Computed values

## arsenopyrite-type RuSbS, Ru-site vacancy (V_Ru)
r2SCAN with HSE06 band edges results
remark: further charges may be stable
number of unpaired electrons in the +1 charge state: 1
number of unpaired electrons in the -1 charge state: 1
number of unpaired electrons in the -2 charge state: 0.00

## hexagonal YF₃ (yttrium(III) fluoride) (P6₃/m, No. 176), F-site vacancy (V_F)
r2SCAN with HSE06 band edges results
number of unpaired electrons in the +1 charge state: 0.00
number of unpaired electrons in the 0 charge state: 1
number of unpaired electrons in the -1 charge state: 0.00

## MgZn7O8 (P3m1), Ce on Zn's site, site 1b at 1/3 2/3 0.5
r2SCAN with HSE06 band edges results
remark: further charges may be stable
number of unpaired electrons in the +2 charge state: 0.00
number of unpaired electrons in the +1 charge state: 1

## monoclinic Ge(SeO₃)₂ (P2₁/c, No. 14), Al atom occupying a Ge lattice site (Al_Ge)
r2SCAN with HSE06 band edges results
number of unpaired electrons in the +2 charge state: 1
number of unpaired electrons in the 0 charge state: 1
number of unpaired electrons in the -1 charge state: 0.00

## RhSF (P3m1), S vacancy
r2SCAN+rVV10 with HSE06 band edges results
remark: further charges may be stable
number of unpaired electrons in the 0 charge state: 0.00
number of unpaired electrons in the -1 charge state: 1
number of unpaired electrons in the -2 charge state: 2

## tetragonal AgHg₂AlS₄ (I-42m, No. 121), Hg-site vacancy (V_Hg)
r2SCAN with HSE06 band edges results
remark: further charges may be stable
number of unpaired electrons in the +4 charge state: 0.00
number of unpaired electrons in the +2 charge state: 0.00
number of unpaired electrons in the 0 charge state: 0.00
number of unpaired electrons in the -1 charge state: 1
number of unpaired electrons in the -2 charge state: 0.00

## sulvanite Cu₃NbTe₄, native Nb interstitial (Nbᵢ)
r2SCAN+rVV10 with HSE06 band edges results
number of unpaired electrons in the +2 charge state: 1
number of unpaired electrons in the +1 charge state: 2
number of unpaired electrons in the 0 charge state: 1
number of unpaired electrons in the -1 charge state: 0.00

## Sr2Zr7O16 (R-3), Li on Sr's site
r2SCAN with HSE06 band edges results
number of unpaired electrons in the +2 charge state: 1
number of unpaired electrons in the +1 charge state: 0.00
number of unpaired electrons in the -1 charge state: 0.00

## triclinic NdMoO₄Br (P-1, No. 2), antisite Br on the O sublattice (Br_O), site 2i at 0.19 0.43 0.7
r2SCAN with HSE06 band edges results
remark: further charges may be stable
number of unpaired electrons in the +1 charge state: 0.00
number of unpaired electrons in the 0 charge state: 1

## corundum-type gallia, N atom occupying an O lattice site (N_O)
r2SCAN with HSE06 band edges results
number of unpaired electrons in the +3 charge state: 0.00
number of unpaired electrons in the +2 charge state: 1
number of unpaired electrons in the +1 charge state: 0.00
number of unpaired electrons in the 0 charge state: 1
number of unpaired electrons in the -1 charge state: 0.00

## monoclinic La₂SiO₅ (lanthanum monosilicate) (C2/c, No. 15), Cl atom occupying an O lattice site (Cl_O), site 4e at 0 0.25 0.25
r2SCAN with HSE06 band edges results
remark: further charges may be stable
number of unpaired electrons in the +1 charge state: 0.00
number of unpaired electrons in the 0 charge state: 1

## luzonite Ga₃AlAs₄ (P-43m, No. 215), antisite As on the Al sublattice (As_Al)
r2SCAN with HSE06 band edges results
number of unpaired electrons in the +2 charge state: 0.00
number of unpaired electrons in the +1 charge state: 1
number of unpaired electrons in the 0 charge state: 0.00

## orthorhombic Mg₂CdS₃ (Fdd2, No. 43), antisite Mg on the Cd sublattice (Mg_Cd)
r2SCAN with HSE06 band edges results
number of unpaired electrons in the +1 charge state: 1
number of unpaired electrons in the 0 charge state: 0.00

## Ca(OH)Cl (P63mc), interstitial O
r2SCAN with HSE06 band edges results
remark: further charges may be stable
number of unpaired electrons in the +1 charge state: 1
number of unpaired electrons in the 0 charge state: 0.00
number of unpaired electrons in the -1 charge state: 1
number of unpaired electrons in the -2 charge state: 0.00

## monoclinic Au₂(Se₂O₅)(SeO₃)₂ (C2/c, No. 15), N atom occupying an O lattice site (N_O), site 8f at 0.1 0.01 0.5
r2SCAN with HSE06 band edges results
number of unpaired electrons in the +3 charge state: 0.00
number of unpaired electrons in the +2 charge state: 1
number of unpaired electrons in the 0 charge state: 1
number of unpaired electrons in the -1 charge state: 0.00

## monoclinic LuNbO₄ (lutetium orthoniobate) (P2/c, No. 13), N atom occupying an O lattice site (N_O), site 4g at 0.26 0.44 0.98
r2SCAN with HSE06 band edges results
remark: further charges may be stable
number of unpaired electrons in the +3 charge state: 0.00
number of unpaired electrons in the +2 charge state: 1
number of unpaired electrons in the -1 charge state: 0.00